DFT results

Calculations on Sr6YFe(BO3)6 in R-3 (at 600 K) with r²SCAN+U yield a lattice thermal conductivity of 1.2 W/mK, a κ_L (isotopically pure) of 1.2 W/mK, a phonon thermal conductivity for a grain size of 100 nm of 1.2 W/mK, a thermal diffusivity of the lattice of 0.42 mm²/s, an isochoric volumetric heat capacity of 2.91 MJ/(m³ K) and a mode-heat-capacity-weighted average anharmonic linewidth as a percentage of frequency of 6.0.
Calculations on CsRbGeTeS2 in C2/m with r²SCAN+rVV10 yield an electric field gradient V_zz at Te of 64.3 ×10²¹ V/m² and a quadrupole asymmetry parameter for tellurium of 0.06.
With r²SCAN+U+rVV10, we obtain for Fe3Cl8 in C2/m a nearest-neighbour bond length d(Fe–Cl) of 2.15 Å.
Calculations on Cd5(BO3)3Cl in Cm with DFT-r2SCAN (remark: signs depend on the cell's orientation) yield a piezo constant e11 of 0.45 C m⁻², a piezo constant e12 of 0.67 C m⁻², a piezo constant e13 of -0.08 C m⁻², a piezo constant e15 of -0.05 C m⁻², a piezo constant e24 of 0.15 C m⁻² and a piezo constant e26 of 0.32 C m⁻².
With DFT-r2SCAN, we obtain for AgMnPaS4 in Imma a splitting between the top valence band and the next same-spin band of 0.00 eV.
Calculations on mcbirneyite (Cu3V2O8) with r²SCAN and HSE06 yield a wavenumber of the most intense infrared band of 706 cm^-1, an integrated molar absorption coefficient of the strongest IR band of 3291 km/mol, a total integrated IR intensity of 10711 km/mol and a maximum polar LO phonon wavenumber of 986 cm^-1.
With DFT-r2SCAN, we obtain for Zn2AlO2N in Cmc21 an index of refraction for a-polarized light of 2.025, a refractive index n_b (E ∥ b) of 2.025 and a refractive index for light polarized along the c axis of 2.043.
With DFT-r2SCAN, we obtain for LaMgGeSi in I4_1/amd an Im ε_inter at ħω = 3 eV of 16 and an Im ε_inter at ħω = 5 eV of 8.4.
With r²SCAN+rVV10, we obtain for CuCrSnTe4 in Imma a copper 3d density of states at the Fermi energy per eV per copper atom of 0.18, a chromium 3d density of states at the Fermi energy per eV per chromium atom of 0.076, a tin 5s density of states at the Fermi energy per eV per tin atom of 0.077, a tin 5p density of states at the Fermi energy per eV per tin atom of 0.045, a tellurium 5s density of states at the Fermi energy per eV per tellurium atom of 0.004 and a tellurium 5p density of states at the Fermi energy per eV per tellurium atom of 0.27.
With DFT-r2SCAN, we obtain for Cu2CrTi3S8 in R-3m a Cu 3d orbital occupancy per atom of 9.6, a centroid of the occupied Cu 3d PDOS (E_F = 0) of -2.63 eV, a Cr 3d orbital occupancy per atom of 4.7, a centroid of the occupied Cr 3d PDOS (E_F = 0) of -3.01 eV, a Ti 3d orbital occupancy per atom of 2.6 and a centroid of the occupied Ti 3d PDOS (E_F = 0) of -3.52 eV.
Calculations on the (10-11) surface of RhPt in R-3m (9.4 Å film) with WC yield an E_vac − E_F of 5.3 eV.
With r²SCAN+rVV10 and r²SCAN, we obtain for Ca2ZnBiSb in Cmc2_1 an elastic stiffness constant C11 of 100 GPa, an elastic stiffness constant C12 of 35.4 GPa, an elastic stiffness constant C13 of 26.3 GPa, an elastic stiffness constant C22 of 76.5 GPa, an elastic stiffness constant C23 of 19.3 GPa and an elastic stiffness constant C33 of 50.2 GPa.